Calculated properties

tetragonal Y$_{2}$TaMnSi$_{2}$ (P$\bar{4}$m2); r²SCAN; ΔE$_{f}$ -0.61 eV atom⁻¹
monoclinic GdWO$_{4}$Cl (C2/m); r²SCAN; number of electrons in occupied 5d states per Gd atom 1.1; barycentre of the filled part of the Gd 5d band referenced to the valence band edge E$_{v}$ -3.11 eV; number of electrons in occupied 4f states per Gd atom 7.1; barycentre of the filled part of the Gd 4f band referenced to the valence band edge E$_{v}$ -2.92 eV; number of electrons in occupied 5d states per W atom 3.1; barycentre of the filled part of the W 5d band referenced to the valence band edge E$_{v}$ -4.44 eV
monoclinic EuSnI$_{4}$ (C2/m); r2SCAN+rVV10 shifted to the HSE06 gap; refractive index at 589 nm nearly parallel to a* 2.17; refractive index at 589 nm at 3° to the c axis 2.24; n (E ∥ b, λ = 589 nm) 2.27
orthorhombic Pd$_{2}$GeSb (Pmc2$_{1}$); r²SCAN; EFG tensor eigenvalue V$_{zz}$ for Ge 9.99 ×10²¹ V/m²; EFG asymmetry (Ge) 0.45; Ge quadrupolar coupling constant C$_{Q}$ (absolute value) 47.3 MHz; max. NQR freq. (Ge) 7.76 MHz; EFG tensor eigenvalue V$_{zz}$ for Sb 9.47 ×10²¹ V/m²; EFG asymmetry (Sb) 0.72
tetragonal NbZrGe$_{2}$As$_{2}$ (P4mm), same cell size and shape as HfZrGe$_{2}$As$_{2}$; PBEsol+DMFT; calculated bandgap energy 0.00 eV
cubic CoPdSi (F$\bar{4}$3m), same cell size and shape as IrPdSi; GGA-PBEsol; N(E) within ~0.2 eV of E$_{F}$ 0.732 states/eV per atom; mean Fermi speed 3.834 10⁵ m/s; maximum atom-resolved spin moment 0.000 μ_B; isotropically averaged Drude plasma energy 4.890 eV; ρ × λ (directional average) 9.781 10⁻¹⁶ Ω m²
Ti3CO (C2/c); r²SCAN; interband ε$_{2}$ at 3 eV 10; interband ε$_{2}$ at 5 eV 7.3
orthorhombic LaRh$_{2}$P$_{2}$ (Cmme), point defect Hf$_\text{La}$, 1 in every 6 substituted; HISS; N(E) within ~0.4 eV of E$_{F}$ 0.244 states/eV per atom
cubic Ni$_{7}$As (Fm$\bar{3}$m); PBEsol+DMFT at 600 K with a fixed double counting, paramagnetic; paramagnetic DMFT band gap 0.0 eV; mass renormalisation factor within DMFT 1.85; Sommerfeld coefficient γ per formula unit from DMFT 83.0 mJ/(mol K²); maximum instantaneous local moment along a single axis (DMFT) 1.03 μ_B; largest persistent on-site moment along one axis in the paramagnetic DMFT solution 0.26 μ_B
orthorhombic K$_{6}$LiFe$_{24}$S$_{26}$Cl (Pmm2); r²SCAN; T$_{C}$ 439 K; mean-field estimate of the ordering temperature 1400 K; Curie–Weiss temperature -122 K
YIrSn3 (I4mm); r²SCAN; volume-specific absorption cross-section σ$_{abs}$/V of a small sphere in H₂O (400–700 nm) 12 μm²/μm³; volume-specific absorption cross-section σ$_{abs}$/V of a small sphere in H₂O (700–1350 nm) 3.6 μm²/μm³
tetragonal MgMnSe$_{2}$ (P$\bar{4}$m2), 3 GPa; WC; net spin moment 1.25 μB per atom
Li2HgSiS2Se2 (Aem2); HSE; theoretical density 4.266 g cm⁻³; nearest-neighbor distance averaged over all atoms 2.300 Å; a-axis lattice constant 8.179 Å; b lattice parameter 8.208 Å; c 10.78 Å
orthorhombic Ag$_{2}$HgSiSe$_{2}$Te$_{2}$ (Fmm2); HSE; calculated bandgap energy 0.64 eV
Sr2PtO4 (Cmmm); MACE-MPA-0 (machine-learned potential); min. optical phonon freq. at Γ (imag. as negative) 86.59 cm^-1
monoclinic CaAuScSe$_{3}$ (P2$_{1}$/m), electrons as charge carriers; HSE06+SOC; Seebeck coefficient at 600 K and a carrier concentration of 1e+18 cm⁻³ -39 μV/K; Seebeck coefficient at 600 K and a carrier concentration of 1e+19 cm⁻³ -189 μV/K; Seebeck coefficient at 600 K and a carrier concentration of 1e+20 cm⁻³ -112 μV/K